Computed values

According to DFT (r2SCAN), G-phase Al16Ni7Ti6 has a theoretical bandgap of 0.00 eV.